Simulation summary

formula & space group & case & functional & remark & result & experimental value \\
\hline
AlAuTa & #129 & - & r2SCAN & - & calculated Eg 0.00 eV & - \\
TeO2 (tellurium dioxide) & #2 & - & r2SCAN & - & energy above the convex hull 27 meV per atom; atomization energy per atom 3.68 eV per atom; density 5.60 g/cc; SOC-corrected formation energy -1.011 eV per atom & TeO2 (P41212): cohesive energy 241.8 kcal/mol, formation enthalpy -77.1 kcal/mol, or -1.11 eV/atom (298 K); TeO2 (tetragonal 422, P41212): density 5990 kg/m³ \\
NdP3O9·3H2O & #174 & - & r2SCAN & 4f levels left out & energy above the convex hull 32 meV per atom; density 3.08 g/cc & - \\
C16H16HgN2O8S2 & P-1 & - & r²SCAN+rVV10 & - & effective electron mass at 18° to the [1−1−1] direction 1.9 m₀; effective electron mass at 12° to the [101] direction 3.2 m₀; effective electron mass at 13° to the [11−1] direction 7.6 m₀ & - \\
ZrCuAgAl & F-43m & - & r2SCAN & - & average net Bader charge per Zr atom 1.51 e; average net Bader charge per Cu atom -0.95 e; average net Bader charge per Ag atom -1.31 e; average net Bader charge per Al atom 0.75 e & - \\
η-OPd2Zr4(111) slab & - & 3 Zr termination above ZrO3 and, on the other side, 3 Pd termination above 3 Zr & r2SCAN & - & average surface formation energy 1.82 J/m^2; average tensile surface stress (τ11 + τ22)/2 3.3 N/m & - \\
Mg2Ni & #140 & - & r2SCAN & - & interband contribution to ε2 at 0.5 eV 74; interband contribution to ε2 at 0.75 eV 34; interband contribution to ε2 at 1 eV 17; interband contribution to ε2 at 1.25 eV 13; interband contribution to ε2 at 1.5 eV 14; interband contribution to ε2 at 2 eV 16 & - \\
O6Pa2Pb & #164 & 300 K & r2SCAN & - & grain-interior phonon thermal conductivity parallel to a at 100 nm grain size 2.8 W m⁻¹ K⁻¹; lattice thermal conductivity along the b axis within a single 100 nm grain 2.8 W m⁻¹ K⁻¹; lattice thermal conductivity along the c axis within a single 100 nm grain 1.8 W m⁻¹ K⁻¹ & - \\
DyNbO4 (dysprosium niobate) & #88 & (001) facet & r2SCAN & 4f levels left out & surface ionization potential 7.57 eV & - \\
P42/n Nb3Si(110) on Fm-3m Au(111) & - & - & r²SCAN+rVV10 & - & W_sep 3.98 J/m^2; closest atomic contact across the interface 2.70 Å; contact potential -0.725 eV & - \\
hexagonal Al4C4Si & - & - & r²SCAN, without spin-orbit coupling, over all directions & - & me* 0.34 m₀ & - \\
AuBiCa & #160 & - & HSE06 & - & calculated energy gap including spin-orbit interaction 0.00 eV & - \\
La2Mg2Y3 & #65 & - & r2SCAN & - & worst-axis ρ0λ 183 ×10⁻¹⁶ Ω m² & - \\
CuMnTi4 & #123 & Hf(Ti) (13-fold site), substitution level 1/16 & r²SCAN+SOC & - & near-Fermi-level density of states (DOS, window half-width ≈ 0.4 eV) 1.249 states/eV per atom & - \\
SrGa2Te4 & Cccm & holes & r²SCAN with spin–orbit coupling & The undoped crystal's own electrons and holes change the coefficient by 10 μV/K or more up to 10¹⁸ per cm³ at 600 K and up to 10¹⁹ at 900 K, and the second set's often at heavier doping and lower temperature too. Those values, of which some even have their sign reversed, hang on the gap, and on giving electrons and holes the same relaxation time. r2SCAN usually makes a gap too narrow. HSE06 gives these bands a gap of 0.85 eV & thermopower at 900 K for a doping level of 1e+18 cm⁻³ -93 μV/K; thermopower at 900 K for a doping level of 1e+19 cm⁻³ 355 μV/K; thermopower at 900 K for a doping level of 1e+20 cm⁻³ 278 μV/K; thermopower at 900 K for a doping level of 1e+21 cm⁻³ 112 μV/K & - \\
CaMg3Ni2 & #191 & - & r2SCAN & - & worst-axis ρ0λ 16.6 ×10⁻¹⁶ Ω m² & - \\